Calculated properties

- Mg3PCl3 (Pm): vdW-DF2 unit cell volume 196.9 Å³, number of atoms in the cell 7
- TiS2 (P-3m1): DFT (LDA) unit cell volume (Z = 1) 52.13 Å³, volume per atom 17.38 Å³
- Ti5Sb3 (Pnma): DFT-r2SCAN unit cell volume (Z = 4) 611.5 Å³
- sudburyite (PdSb) (P63/mmc): DFT (LDA) unit cell volume (Z = 2) 78.55 Å³
- Bi3AuGa2 (P6/mmm): PET-OMAD-S (machine-learned potential) unit cell volume (Z = 1) 149.3 Å³
- NiMo2O7 (P-1): r2SCAN+U+rVV10 unit cell volume (Z = 4) 480.4 Å³
- VAcAsO6 (P312): r2SCAN+U unit cell volume 117.3 Å³, number of formula units Z 1
- hexagonal VCsCl3: MACE-MPA-0 (machine-learned potential) (remark: not the ground state) unit cell volume (10 atoms) 280.7 Å³